According to r²SCAN, hexagonal Zn6La2Ge3 [P-62m, no. 189] has a Ge quadrupolar coupling magnitude of 22.7 MHz and a highest zero-field quadrupole resonance frequency of the Ge nuclei of 3.78 MHz. At the HSE level, ZnAs2 [P21/c] shows a ΔH_f of -0.23 eV atom⁻¹. As measured, ZnAs2 (P21/c) has a formation enthalpy of -10 kcal/mol (298 K). At the HSE level, rhombohedral Zr6CBr12 [R-3, no. 148] shows a calculated band gap E_g of 0.83 eV. According to GGA-PBEsol, tetragonal ZnIr2Mo [P4/mmm, no. 123] has a near-Fermi-level density of states (DOS, window half-width ≈ 0.2 eV) of 0.518 states/eV per atom, a mean Fermi velocity ⟨v_F⟩ of 6.274 10⁵ m/s, a G_H of 137.2 GPa, a VRH-averaged elastic modulus E of 351.8 GPa, a second-order elastic constant C11 of 517.1 GPa and a second-order elastic constant C12 of 117.7 GPa. At the r²SCAN level, monoclinic HfCu2Te2S [C2/m, no. 12] shows a shear modulus of 25.1 GPa, a modulus of elasticity of 64.6 GPa, a transverse contraction ratio of 0.29, a density of 7.07 g/cc, a bulk modulus under hydrostatic loading of 47.3 GPa and a universal elastic anisotropy (A_U) of 0.64. At the r²SCAN level, tetragonal Sn2AgPtBa [P4/nmm, no. 129] shows an ε″ (interband, 3 eV) of 5.9 and an ε″ (interband, 5 eV) of 6.9. At the r²SCAN level, trigonal ScBN2 [P3m1, no. 156] shows a calculated band gap E_g of 2.33 eV. According to r2SCAN+U, Ba3Zr2VO9 [C2/m] has a maximum spin moment within an atomic sphere of 0.79 μB. According to r2SCAN+U, monoclinic FeSrLiF6 [P21/c, no. 14] (temperature: 300 K) has a lattice thermal conductivity of 1.5 W/m·K, a κ_lat without phonon-isotope scattering of 1.5 W/m·K, a lattice contribution to the thermal conductivity with 100 nm grains of 1.3 W/m·K, a thermal diffusivity due to phonons of 0.56 mm²/s, an isochoric heat capacity per unit volume of 2.69 MJ/(m³ K) and a heat-capacity-weighted phonon–phonon linewidth in per cent of frequency of 6.8. According to r²SCAN, monoclinic Pd7NiB4 [Cm, no. 8] (uniaxial ε_[001] = -2.4%, ε_⊥ = 0) has an average nearest-neighbor distance of 2.046 Å, a shortest bond length from Ni to its first coordination sphere of 1.969 Å and a longest Ni bond length in the first coordination shell of 1.973 Å. At the r²SCAN level, Ba6Ga2Sn [Immm] shows a convex hull distance ΔE_hull of 61 meV atom⁻¹, a cohesive energy of 2.77 eV atom⁻¹, a density of 4.54 g/cc and a formation energy per atom including spin-orbit coupling of -0.419 eV atom⁻¹. At the r2SCAN+rVV10 level, trigonal Gd2GeI2 [P-3m1, no. 164] (temperature: 300 K) shows a lattice thermal conductivity of 5.2 W/m·K, a κ_lat without phonon-isotope scattering of 5.3 W/m·K, a lattice contribution to the thermal conductivity with 100 nm grains of 3.4 W/m·K, a thermal diffusivity due to phonons of 4.3 mm²/s, an isochoric heat capacity per unit volume of 1.21 MJ/(m³ K) and a heat-capacity-weighted phonon–phonon linewidth in per cent of frequency of 0.70.